Simulation summary

formula  space group  method  result
Ni$_2$RhTa  P4/mmm, tetragonal  HSE06  cell volume (Z = 1) 51.10 Å³; volume per atom 12.78 Å³
Pt  Fm-3m  PBEsol  unit cell volume (4 atoms) 60.14 Å³
Al$_7$N$_8$Sc  Cm, monoclinic  r2SCAN  unit cell volume 347.8 Å³; number of formula units Z 2
Li5Ga2Al3S10  C2  PBE  unit cell volume 807.6 Å³; number of formula units Z 2
MgRh$_4$Sn$_3$  I4/mmm, tetragonal  r2SCAN  cell volume V 260.5 Å³; number of formula units Z 2
MoNi$_3$  Pm-3n, cubic  PBEsol  cell volume 93.15 Å³; number of atoms in the cell 8; volume per atom 11.64 Å³
Ni2In3  P-3m1  r2SCAN  cell volume (Z = 1) 87.97 Å³
Hf$_3$N$_5$Sc  P-1, triclinic  r2SCAN  unit cell volume (Z = 2) 230.0 Å³